{"formula": "Li3ScP2", "sg": "P-3m1", "xc": "r2SCAN", "total magnetic moment per formula unit [μB]": 0.00}